First-principles data

At the SevenNet-l3i5+D3(BJ) (machine-learned potential) level, cubic BaZrO3 [Pm-3m] shows a conventional cell volume (Z = 1) of 75.79 Å³.

According to DFT-LDA, Pb3SnSe4 [I4/mmm, No. 139] has a cell volume (Z = 2) of 431.3 Å³.